Calculated properties

Hf3RhAu2Al3 (space group P-62m), (10-10) surface, 17.3 Å film
functional: GGA-PBEsol
E_surf: 2.10 J/m^2

Ti3Rh2Cu (space group P4/mmm)
functional: r2SCAN meta-GGA
interband contribution to ε2 at 3 eV: 15
interband contribution to ε2 at 5 eV: 12

β-CuSe
functional: r2SCAN meta-GGA
bare intraband plasma frequency ħω_p: 3.23 eV
smallest principal value of unscreened ħω_p: 1.36 eV
first (lowest) plasmon energy: 1.75 eV
transparency bandwidth above the plasmon resonance: 0.00 eV
total solar absorptance of an opaque surface: 60 %

Cs2Be2S3 (space group C2/c)
functional: r²SCAN+rVV10
stiffness matrix element C46: 4.3 GPa

NaRb2TlCl6 (space group R-3)
functional: SG4
remark: doubtful
hole effective mass (harmonic mean over directions): 1.966 m0

CH4As2Te (space group P21/c)
functional: DFT-LDA
remark: doubtful: it includes the strain energy of another functional's geometry
E_form: 0.56 eV/atom

Mg2Rh5InSi2 (space group P4/mbm)
functional: r2SCAN meta-GGA
ħω_p: 3.92 eV
rms Fermi velocity ⟨v_F²⟩^(1/2): 5.79 ×10⁵ m/s
product of resistivity and mean free path: 19.2 ×10⁻¹⁶ Ω m²
minimum plasma frequency: 2.23 eV
largest intraband plasma frequency: 6.01 eV
figure of merit ρλ along the optimal transport axis: 8.39 ×10⁻¹⁶ Ω m²

MgCdS2 (space group R3m), under 3 GPa pressure
functional: PET-MAD-S 1.6+D3(BJ) (machine-learned potential)
volume per atom: 22.6 Å3/atom

Pt2GaBi (space group P21/m)
functional: HSE06 hybrid DFT
computed SOC-corrected band gap: 0.00 eV

Mg2ZnO3 (space group P4/nmm)
functional: GGA-PBEsol
remark: without LO-TO splitting
highest optical phonon frequency at Γ: 633 cm-1

C16H10S2 (space group P-1)
functional: r²SCAN+rVV10
B0: 11 GPa

Ta2Se3 (space group P21/m), under biaxial strain of -1.2% in the (100) plane
functional: r2SCAN meta-GGA
remark: without LO-TO splitting
highest optical phonon frequency at Γ: 287 cm-1

Ti3B4 (space group Immm)
functional: HSE06+SOC
σ/τ at zero doping and T = 300 K: 410 ×10¹⁸ per Ω m s
σ/τ at zero doping and T = 600 K: 410 ×10¹⁸ per Ω m s
σ/τ at zero doping and T = 900 K: 410 ×10¹⁸ per Ω m s

F-43m GaP(110) on I-42d AgAlS2(110)
functional: r²SCAN+rVV10 with HSE06 band edges
remark: this method missed its lab check
valence band step from AgAlS2 to GaP: 1.12 eV
conduction band step from AgAlS2 to GaP: 0.14 eV

beta-Ga2O3 (space group C2/m), C on O's site next to interstitial Ga
functional: HSE06 hybrid DFT
total magnetic moment in charge state +3: 0 Bohr magnetons
total magnetic moment in charge state +1: 0 Bohr magnetons

Co2O3 (space group Pbcn)
functional: r²SCAN+U
effective electron mass in the c direction: 3.0 m0
electron effective mass me* along the a direction: 3.4 m0
electron effective mass along [010]: 4.9 m0